DFT results

At the r²SCAN level, BaLa$_{2}$ZnS$_{5}$ (barium lanthanum zinc sulfide) (I4/mcm) shows a ΔE$_{f}$ of -2.2 eV atom⁻¹.